Computed values

At the PBEsol+DMFT at 600 K with a fixed double counting level, molybdenum manganese germanide (MoMnGe) (space group Pnma) (double counting: fixed, bands: pbesol, kelvin: 600) shows a percentage of magnetic-ion-derived states at the poorer edge of the DMFT gap Eg, reported as 0 if Eg is zero or set by a wide band of 0.00 %.